DFT results

epsilon-diindium trisulfide, n-type conduction
functional: r2SCAN+SOC
thermopower S with 1e+18 carriers/cm³ at room temperature: -212 uV/K
thermopower S with 1e+19 carriers/cm³ at room temperature: -70 uV/K